Simulation summary

Crystal	Symmetry	Theory	Compression modulus [GPa]
GdNiC2	Amm2, no. 38	r²SCAN	162